Calculated properties

## RbLiN2O6 in P212121
r2SCAN results
volume: 14 Å^3/atom